We ran r2SCAN meta-GGA on the 237Np Mössbauer spectrum of TlCoNpS3 [#63] and found that its Np Mössbauer isomer shift with respect to NpAl2 is 3 mm/s. When ordered Cd0.25Hg0.5Zn0.25S [#8] (uniaxial [100] strain of -1.5%, laterally clamped) is calculated with HSE06 hybrid DFT, the wavenumber of the lowest-lying optical phonon at the Brillouin zone centre (negative if imaginary) is 25.60 1/cm. When NbV2Al [Fm-3m] (at 300 K) is calculated with r2SCAN meta-GGA, the 3rd-order/2nd-order force ratio in percent for thermal displacements with classical statistics is 10, the Γ_4ph as a percentage of Γ_total for heat-carrying phonons is 8 and the coherence contribution to lattice thermal conductivity in percent is 1. We ran r2SCAN meta-GGA on V2AlN [#194] and found that its average volume per atom is 11.7 Å^3/atom. We ran r2SCAN meta-GGA on the Sn 3d core level of ordered Sn0.25Ge0.75 [#115] (reference: white tin, in space group 141) and found that its Fermi-level-referenced binding energy (BE) is 485.47 eV, its BE shift is 0.57 eV, its core-level shift excluding final-state screening is 0.00 eV and its core-level shift due to final-state effects is 0.57 eV. We ran r2SCAN+rVV10 on MgGa2Te4 [#7] and found that its E_form is -0.57 eV per atom. When the Bi_Mo defect in Cs5BiMo4O16 [#15] (frac. coords [0.21, 0.31, 0.64], Wyckoff symbol 8f) is calculated with r2SCAN with HSE06 band edges, the ZPL energy for electron capture by the 0 charge state is 2.97 eV, the relaxation energy E_rel (electron capture, initial charge 0) is 2.04 eV, the emission maximum assuming radiative electron capture by a center of charge 0 is 0.93 eV and the FWHM at 300 K of the luminescence from electron capture by a centre of charge 0 is 0.89 eV. We ran r2SCAN+SOC on Ag2HgGeTe3S [#8] (remark: The undoped crystal's own electrons and holes change the coefficient by 10 μV/K or more up to 10¹⁹ per cm³ at 600 K and up to 10²⁰ at 900 K, and the second set's often at heavier doping and lower temperature too. Those values, of which some even have their sign reversed, hang on the gap, and on giving electrons and holes the same relaxation time. r2SCAN usually makes a gap too narrow. HSE06 gives these bands a gap of 0.62 eV) and found that its σ/τ in the direction of maximum conductivity at zero doping and T = 300 K is 0.0069 ×10¹⁸ per Ω m s, its σ/τ in the direction of maximum conductivity at zero doping and T = 600 K is 0.31 ×10¹⁸ per Ω m s, its σ/τ in the direction of maximum conductivity at zero doping and T = 900 K is 1.7 ×10¹⁸ per Ω m s, its relaxation-time-normalized conductivity at 300 K (undoped, second-highest principal value) is 0.0046 ×10¹⁸ per Ω m s, its relaxation-time-normalized conductivity at 600 K (undoped, second-highest principal value) is 0.19 ×10¹⁸ per Ω m s and its relaxation-time-normalized conductivity at 900 K (undoped, second-highest principal value) is 1.0 ×10¹⁸ per Ω m s.